First-principles data

With r²SCAN, we obtain for SrCaIn2Sn8 (No. 12) a volume of the unit cell (24 atoms) of 690.6 Å³.
With r²SCAN+rVV10, we obtain for RbPtPaS3 (No. 63) a volume of the unit cell (24 atoms) of 578.9 Å³ and a volume per atom of 24.12 Å³.
Calculations on Mg2Al2Se5 (P-3m1) with r²SCAN+rVV10 yield a volume of the unit cell of 208.3 Å³, a number of formula units Z of 1 and a volume per atom of 23.14 Å³.
Calculations on Sr2PdPt3Zn4 (No. 115) with r²SCAN yield a volume of the unit cell (Z = 1) of 194.4 Å³.
Calculations on Ba8Sb5H (No. 82) with r²SCAN+rVV10 yield a volume of the unit cell of 1119 Å³ and a number of atoms in the cell of 28.
Calculations on orthorhombic tridymite (silicon(IV) oxide) (No. 20) with MACE-MPA-0 (machine-learned potential) yield a volume of the unit cell (Z = 8) of 379.2 Å³ and a volume per atom of 15.80 Å³.
With PET-OMat-S (machine-learned potential), we obtain for TiAuGa (No. 216) a volume of the unit cell of 226.1 Å³ and a number of formula units Z of 4.
With GGA-PBEsol, we obtain for PtSiS (Pca21) a volume of the unit cell (12 atoms) of 191.9 Å³.
With DFT-LDA, we obtain for Ba2ZnSn (Fm-3m) a volume of the unit cell (16 atoms) of 528.4 Å³.
Calculations on ErZrBi (No. 129) with r²SCAN yield a volume of the unit cell of 163.7 Å³ and a number of atoms in the cell of 6.
Calculations on Al4TeSeS2 (No. 42) with GGA-PBEsol yield a volume of the unit cell of 722.2 Å³ and a number of formula units Z of 4.
Calculations on Mg4Al3 (No. 191) with r²SCAN yield a volume of the unit cell (Z = 1) of 139.2 Å³.
With r²SCAN, we obtain for BiPtTe (No. 164) a volume of the unit cell of 160.5 Å³ and a number of atoms in the cell of 6.
Calculations on Ga3Al2P4As (No. 160) with PET-OMat-S+D3(BJ) (machine-learned potential) yield a volume of the unit cell (hexagonal axes) of 621.5 Å³ and a number of formula units Z of 3.
Calculations on AuZn2Sn2 (No. 37) with GGA-PBE yield a volume of the unit cell of 439.3 Å³ and a number of atoms in the cell of 20.
Calculations on In4AlNSb4 (No. 160) with GGA-PBEsol yield a volume of the unit cell (hexagonal axes, Z = 3) of 887.8 Å³.
Calculations on K16Bi7ScCl40 (No. 8) with HSEsol yield a volume of the unit cell (128 atoms) of 3418 Å³ and a volume per atom of 26.70 Å³.
With HSE06+D3(BJ), we obtain for HfSnS3Te (No. 156) a volume of the unit cell of 141.4 Å³ and a number of atoms in the cell of 6.
With r²SCAN, we obtain for HfNiGe2 (No. 129) a volume of the unit cell (8 atoms) of 126.3 Å³ and a volume per atom of 15.78 Å³.
Calculations on Pb6ZnSTe6 (No. 160) with MACE-MPA-0 (machine-learned potential) yield a volume of the unit cell (hexagonal axes) of 1373 Å³, a number of formula units Z of 3 and a volume per atom of 32.68 Å³.
Calculations on TiMo3N2 (Imm2) with GGA-PBEsol yield a volume of the unit cell of 140.0 Å³ and a number of formula units Z of 2.
Calculations on CsCl-type magnesium monoxide with rigid-ion Morse (force field) yield a volume of the unit cell (2 atoms) of 17.96 Å³ and a volume per atom of 8.978 Å³.
With r²SCAN+rVV10, we obtain for Ca4SbPO (I4mm) a volume of the unit cell (14 atoms) of 330.3 Å³.
Calculations on CsK2Rb2F5 (No. 12) with PBEsol+D3(BJ) yield a volume of the unit cell (20 atoms) of 404.1 Å³.
Calculations on TlAlF4 (thallium tetrafluoroaluminate) (No. 123) with PET-MAD-S 1.6 (machine-learned potential) yield a volume of the unit cell (6 atoms) of 83.61 Å³.
With DFT-LDA, we obtain for Rb2MgCrH6 (No. 164) a volume of the unit cell of 146.7 Å³ and a number of formula units Z of 1.
With r²SCAN+D3(BJ), we obtain for Ag2HfBr2Cl4 (No. 12) a volume of the unit cell of 479.2 Å³ and a number of atoms in the cell of 18.
Calculations on GeF4 (tetrafluorogermane) (No. 217) with HSE06+D3 (remark: doubtful: two programs disagree under rev-vdW-DF2) yield a volume of the unit cell (Z = 2) of 163.9 Å³.
With SevenNet-l3i5 (machine-learned potential), we obtain for ZrO2 (Pca21) a volume of the unit cell of 141.7 Å³ and a number of formula units Z of 4.
With r²SCAN, we obtain for CaFe2Al2 (No. 139) a volume of the unit cell (Z = 2) of 182.6 Å³.
With r²SCAN+rVV10, we obtain for Rb4Ga2S5 (No. 2) a volume of the unit cell (Z = 2) of 630.3 Å³.
Calculations on Ta4WRu3 (No. 123) with GGA-PBEsol yield a volume of the unit cell (8 atoms) of 125.9 Å³.